Calculated properties

| Crystal | Symmetry | Method | Result |
|---|---|---|---|
| tetragonal Ti2SiSn | I-4m2, No. 119 | LDA | volume of the conventional unit cell 128.6 Å³; number of formula units Z 2; volume per atom 16.07 Å³ |
| tetragonal CuRu2Mo3 | P4/mmm, No. 123 | r2SCAN | unit-cell volume 85.75 Å³; number of atoms in the cell 6 |